First-principles data

crystal	space group	case	theory	result
Cu₅O₅N	P1̄	(001)-oriented surface	r2SCAN+U+rVV10	γ_surf 0.07 J/m²
SiS₂F₁₂	Pnnm	(110)-oriented surface	r2SCAN+rVV10	VBM depth below vacuum 8.14 eV
LaYFe2CGe2	Cm	-	PBEsol+DMFT	max. long-lived d moment (PM state) 0.209 Bohr magnetons; largest instantaneous d-electron local moment 1.755 Bohr magnetons; effective mass enhancement 1.237
Sc3SbTe3	I4132	(100) surface	RPBE	RPBE adsorption energy of N -0.10 eV
CoY₆Br₁₀	P1̄	-	HSE06	ε∞ 5.13; refractive index n 2.27; refractive index anisotropy (Δn) 0.191; sub-bandgap reflectance 0.150; optical polarizability 70.9 Å³ per formula unit
Be on ZnTe(001)	-	-	r²SCAN	interface energy E_int 1.54 J/m²
C10H12N2O5S	P21	-	r2SCAN+rVV10	m*_DOS (electrons) 3.4 mₑ; effective density of states at the conduction band edge at room temperature 1.6e+20 per cm³; energy separation between the two lowest conduction bands 0.04 eV; hole mass 3.3 mₑ; density of states effective mass of holes 9.0 mₑ; 300 K effective density of valence-band states NV 6.8e+20 per cm³
Sr₄AsCl₅	C2/m	-	r2SCAN+rVV10	ΔE_hull 48 meV atom⁻¹; cohesive energy 4.26 eV atom⁻¹; density 3.24 g/cm^3
ThPb₃K₂F₁₂	P6̄	-	r²SCAN	net spin moment 0.00 μB per atom
SnGe2SiO8	Cmmm	-	r²SCAN	lowest Γ-point phonon frequency excluding acoustic modes (imaginary reported as negative) 163.4 cm^-1; isotropic average of the lattice thermal conductivity tensor at room temperature 23.02 W/m·K; directionally averaged lattice thermal conductivity at room temperature without isotope scattering 23.82 W/m·K
Sn₂BeMgP₄	I4̄	-	r²SCAN	u_rms,∥c(Mg, 298 K) 0.102 Å; r.m.s. amplitude of thermal vibration of Mg transverse to the c-axis at T = 298 K 0.101 Å; u_rms,∥c(Be, 298 K) 0.101 Å; r.m.s. amplitude of thermal vibration of Be transverse to the c-axis at T = 298 K 0.101 Å; u_rms,∥c(Sn, 298 K) 0.088 Å; r.m.s. amplitude of thermal vibration of Sn transverse to the c-axis at T = 298 K 0.089 Å
InScSe₂	R3̄m	electrons in the conduction band	HSE06 with spin–orbit coupling	Seebeck coefficient at room temperature and a carrier concentration of 1e+18 cm⁻³ -521 μV K⁻¹; Seebeck coefficient at room temperature and a carrier concentration of 1e+21 cm⁻³ -64 μV K⁻¹